Compound	Space group	Method	Result
BaAlO3	Pm-3m	r2SCAN-L	volume of the conventional unit cell 59.80 Å³; number of formula units Z 1
Bi2Te3	R3m	PET-MAD-S 1.6+D3(BJ) (machine-learned potential)	volume of the conventional unit cell (hexagonal axes) 527.7 Å³; number of atoms in the cell 15; volume per atom 35.18 Å³
GeOCl2	Pnna	r2SCAN+rVV10	volume of the conventional unit cell (16 atoms) 402.6 Å³; volume per atom 25.16 Å³
HfZrSe2Te2	P-3m1	r2SCAN+D3(BJ)	volume of the conventional unit cell 167.5 Å³; number of formula units Z 1; volume per atom 27.91 Å³
TaMo	R-3m	DFT-PBEsol	volume of the conventional unit cell (hexagonal axes) 101.2 Å³; number of formula units Z 3
HfAu	P4/nmm	DFT (r2SCAN)	volume of the conventional unit cell (4 atoms) 77.04 Å³; volume per atom 19.26 Å³
Mg2Cu3O5	R3m	SevenNet-0 (machine-learned potential)	volume of the conventional unit cell (hexagonal axes) 356.9 Å³; number of formula units Z 3
Ba2PdPt	P21/m	DFT (r2SCAN)	volume of the conventional unit cell 240.2 Å³; number of atoms in the cell 8
Cs3Ag2Cl2Br3	I4/mmm	optB88-vdW	volume of the conventional unit cell (20 atoms) 745.7 Å³
LuAlTa2O8	P2	DFT-PBE	volume of the conventional unit cell (Z = 1) 138.3 Å³
SrGa2S4	Fddd	LAK	volume of the conventional unit cell (224 atoms) 5452 Å³
VS	P-6m2	DFT-PBEsol	volume of the conventional unit cell 25.46 Å³; number of atoms in the cell 2
Cs2WO4	C2	r2SCAN+rVV10	volume of the conventional unit cell (Z = 4) 641.2 Å³
RbLiSiF6	P3m1	DFT (r2SCAN)	volume of the conventional unit cell (9 atoms) 146.9 Å³; volume per atom 16.32 Å³
Ti3Co3GeSi2	P-6	DFT-PBE	volume of the conventional unit cell (9 atoms) 119.0 Å³
GaSe	P63/mmc	PBE+D4	volume of the conventional unit cell 81.74 Å³; number of formula units Z 2
Ho12Si5S28	P1	hybrid DFT (HSE06)	volume of the conventional unit cell 931.1 Å³; number of atoms in the cell 45
Cu2Co3Mn3O16	Cm	r2SCAN+U	volume of the conventional unit cell 477.6 Å³; number of formula units Z 2
C10H14O4Pt	P-1	r2SCAN+rVV10	volume of the conventional unit cell 260.9 Å³; number of formula units Z 1; volume per atom 8.998 Å³
La2Cu2PbSn	P-6m2	DFT (r2SCAN)	volume of the conventional unit cell 153.0 Å³; number of formula units Z 1; volume per atom 25.51 Å³
Pt2Co3Ni2Al7	P2/m	SevenNet-l3i5 (machine-learned potential)	volume of the conventional unit cell 177.1 Å³; number of atoms in the cell 14; volume per atom 12.65 Å³
CaF2	Pnnm	PET-OMAD-S (machine-learned potential)	volume of the conventional unit cell 93.94 Å³; number of formula units Z 2; volume per atom 15.66 Å³
C12H12Br2Cl2AuN2	P-1	r2SCAN+D3(BJ)	volume of the conventional unit cell 379.4 Å³; number of formula units Z 1
In2SnO5	Pnma	DFT-PBEsol	volume of the conventional unit cell (32 atoms) 452.0 Å³; volume per atom 14.12 Å³
NaKGeF6	F-43m	PET-MAD-S 1.6 (machine-learned potential)	volume of the conventional unit cell (36 atoms) 530.4 Å³; volume per atom 14.73 Å³
AgTe	Cmcm	DFT-PBE	volume of the conventional unit cell (8 atoms) 234.6 Å³
Cs4Ta7Se14	P-6	DFT (r2SCAN)	volume of the conventional unit cell 685.2 Å³; number of formula units Z 1; volume per atom 27.41 Å³
BeCdGe2As4	I-4	hybrid DFT (HSE06)	volume of the conventional unit cell 358.7 Å³; number of atoms in the cell 16; volume per atom 22.42 Å³
Pd5Hg2Ge	P4/mmm	DFT-PBEsol	volume of the conventional unit cell 125.8 Å³; number of atoms in the cell 8; volume per atom 15.72 Å³
RbNbOI4	C2	optB86b-vdW	volume of the conventional unit cell 469.4 Å³; number of formula units Z 2; volume per atom 33.53 Å³
Cs4ZnTe5	C2/c	r2SCAN+rVV10	volume of the conventional unit cell 1685 Å³; number of atoms in the cell 40
SiI3	R-3	r2SCAN+D4	volume of the conventional unit cell (hexagonal axes) 1018 Å³; number of formula units Z 6